Calculated properties

r2SCAN run on monoclinic Zr8N7 (space group C2/m, #12), (1 1 0) surface plane, top layer N, then 2 Zr finished: work function Φ = 3.44 eV
r2SCAN+rVV10 run on TlEuS2 (space group R-3m) finished: cell volume per atom = 26.5 A^3/atom
r2SCAN+rVV10 run on Rb2TaBr4Cl2 (space group C2/m) finished: energy separation to the next valence band of the same spin = 2.15 eV
r2SCAN+rVV10 run on monoclinic Np2PaCs2S6 (space group C2/m, #12) finished: cell volume per atom = 32.6 A^3/atom
HSEsol run on monoclinic Sn5Ge4Pb3 (space group Cm, #8) finished: cell volume per atom = 31.2 A^3/atom
r2SCAN run on YMg4Zn (space group Pmma) finished: product of resistivity and electron mean free path along the least favourable axis = 27.0 ×10⁻¹⁶ Ω m²
PBEsol+DMFT at 600 K with a fixed double counting run on Mn3OF5 (space group C2/m), double counting: fixed, bands: pbesol, kelvin: 600 finished: relative DMFT spectral weight of the magnetic ions at the poorer gap edge (taken as 0 for no gap or a gap set by a wide band) = 34 %
HSE06 run on tetragonal AlCd2AgSe4 (space group I-42m, #121) finished: computed minimum direct band gap = 1.81 eV, mass density = 5.22 g/cm3, energy relative to the most stable decomposition products = -1 meV atom⁻¹
PBEsol run on tetragonal AlGa4CuTe8 (space group P-42m, #111), -1.5% uniaxial deformation along [001] finished: strong-absorption onset (α = 10 μm⁻¹) = 1.399 eV, reflectivity R(λ = 589 nm) = 38.31 %, refractive index at 589 nm = 3.904, k (589 nm) = 1.124, refractive index at 193 nm = 1.240, k (193 nm) = 2.245
r2SCAN run on hexagonal Zn6La2Sr (space group P6/mmm, #191) (remark: metallic, and in good metals electrons carry most of the heat) finished: Pugh ratio (K/G) = 3.14, v_l = 3.45 km s⁻¹, transverse speed of sound = 1.63 km s⁻¹, average speed of sound = 1.84 km s⁻¹, θ_D = 191 K, minimum lattice thermal conductivity = 0.46 W m⁻¹ K⁻¹
r2SCAN+rVV10 shifted to the HSE06 gap run on NaLiSbCl6 (space group P-31c) finished: n_∞ = 1.91, high-frequency dielectric constant = 3.64, refractive index at 589 nm = 2.00, zero-frequency electronic birefringence Δn(0) = 0.027, birefringence at a wavelength of 589 nm = 0.032, optical absorption edge at 1 μm⁻¹ (direct transitions only) = 2.68 eV
r2SCAN run on rhombohedral Fe7Sc3B2 (space group R-3m, #166) finished: absorption cross section per particle volume (C_abs/V) for a small sphere immersed in water, 400 to 700 nm = 15 μm²/μm³, absorption cross section per particle volume (C_abs/V) for a small sphere immersed in water, 700 to 1350 nm = 4.2 μm²/μm³
r2SCAN+U+rVV10 shifted to the HSE06 gap run on monoclinic CoNaCsCl4 (space group P21/m, #11) finished: optical absorption edge at 1 μm⁻¹ (direct transitions only) = 4.74 eV, computed absorption threshold measured from the band-gap energy = 0.03 eV, optical absorption edge at 10 μm⁻¹ (direct transitions only) = 5.68 eV, direct-transition absorption coefficient α(589 nm) = 0.00 per μm, maximum theoretical PV efficiency for a 0.5-micrometer-thick absorber (direct absorption only) = 0.0 %
r2SCAN+rVV10 run on La2Se2S (space group Ibam) finished: E_hull = 102 meV atom⁻¹, cohesive energy (E_coh) = 5.71 eV/atom, mass density = 5.35 g/cm3
PBEsol run on Fe2IrAl3 (space group P4/mmm) finished: unit-cell edge length a = 2.900 Å, unit cell dimension c = 8.642 Å, mass density = 8.792 g/cm3, average nearest-neighbor distance = 2.488 Å, average distance from Ir to its 14 nearest neighbors = 2.723 Å
r2SCAN run on orthorhombic AuRh5Hf2 (space group Pbam, #55) finished: electronic density of states N(E_F) with SO coupling = 0.69 per eV per atom